DFT results

## Na4Tl3AgO8 (C2/m)
r2SCAN shifted to the HSE06 gap results
calculated absorption threshold measured from the band-gap energy: 0.11 eV
direct absorption edge (α = 10 μm⁻¹): 2.45 eV
direct absorption coefficient at 589 nm: 0.00 per μm
ideal solar conversion efficiency of a 0.5 micron thick PV cell without phonon-assisted absorption: 18.1 %

## MgHgTe2 (Pmn21)
r2SCAN+rVV10 and r2SCAN results
elastic stiffness C44: 18.7 GPa
elastic stiffness C55: 18.9 GPa
elastic stiffness C66: 7.5 GPa

## GaO₆RhZn₃ (R3m)
r2SCAN results
u_rms of Zn along c at 298 K: 0.078 Å
Zn RMS displacement ⊥ c at 298 K: 0.083 Å
u_rms of Ga along c at 298 K: 0.076 Å
Ga RMS displacement ⊥ c at 298 K: 0.064 Å
u_rms of Rh along c at 298 K: 0.060 Å
Rh RMS displacement ⊥ c at 298 K: 0.053 Å

## Ti5Co6Ni (Immm), at 3 GPa
r2SCAN results
average DOS within approximately ±0.4 eV of the Fermi level: 0.726 states/eV per atom